First-principles data

Pt(110) [Fm-3m]/CrSb(10-11) [P6<sub>3</sub>/mmc] stack, coincidence cell 4 by r²SCAN+rVV10 → work of separation per unit area 3.75 J/m2, shortest interatomic distance across the interface 2.50 Å, contact potential difference 1.79 eV
B<sub>4</sub>C(010) [Cm]/MgCN<sub>2</sub>(11-20) [R-3m] stack by r²SCAN+rVV10 → work of separation per unit area 1.63 J/m2, shortest interatomic distance across the interface 1.53 Å, interface dipole potential 1.47 eV
LaGaO<sub>3</sub>(100) [Pnma]/BaTiO<sub>3</sub>(110) [P4mm] stack by r²SCAN+rVV10 → work of separation per unit area 2.97 J/m2, shortest interatomic distance across the interface 1.96 Å, interface dipole potential 0.181 eV
Na<sub>2</sub>Te(110) [Fm-3m]/YN(100) [Fm-3m] stack by r²SCAN+rVV10 → work of separation per unit area 0.482 J/m2, shortest interatomic distance across the interface 2.92 Å, interface dipole potential 0.515 eV
R-3m NaN3(01-12) on C2/c LuNbO4(010) by r²SCAN+rVV10 → work of separation per unit area 0.604 J/m2, shortest interatomic distance across the interface 2.28 Å, interface dipole potential -1.34 eV
BP(110) [F-43m]/BeSe(110) [F-43m] stack by r²SCAN+rVV10 → work of separation per unit area 0.593 J/m2, shortest interatomic distance across the interface 1.97 Å, interface dipole potential 0.525 eV
Pt(111) [Fm-3m]/MgBr<sub>2</sub>(0001) [P-3m1] stack by r²SCAN+rVV10 (remark: this method failed a lab check: work of separation) → work of separation per unit area 0.424 J/m2
NaTaO<sub>3</sub>(001) covered by Bi(0001) by r²SCAN+rVV10 (remark: this method failed a lab check: a work of adhesion's change between two substrates) → interface separation energy 0.31 J/m2, W<sub>ad</sub> (capped at 2γ_metal) 0.31 J/m2
Hf<sub>2</sub>S(0001) [P6<sub>3</sub>/mmc]/ScAs(100) [Fm-3m] stack by r²SCAN+rVV10 → work of separation per unit area 2.61 J/m2, shortest interatomic distance across the interface 2.65 Å, contact potential difference 0.11 eV
NiAl(111) [Pm-3m]/Ba<sub>2</sub>ZnN<sub>2</sub>(110) [I4/mmm] stack, coincidence cell 4 by r²SCAN+rVV10 (remark: this method failed a lab check: work of separation) → work of separation per unit area 1.92 J/m2
CdS(110) [F-43m]/KrF<sub>2</sub>(112) [I4/mmm] stack by r²SCAN+rVV10 → work of separation per unit area 3.34 J/m2, shortest interatomic distance across the interface 2.12 Å, interface dipole potential -0.994 eV
Co<sub>2</sub>AlSi<sub>2</sub>(11-20) [P-3m1]/Ru(10-11) [P6<sub>3</sub>/mmc] stack, coincidence cell 4 by r²SCAN+rVV10 → work of separation per unit area 4.54 J/m2, shortest interatomic distance across the interface 2.33 Å, contact potential difference -0.0387 eV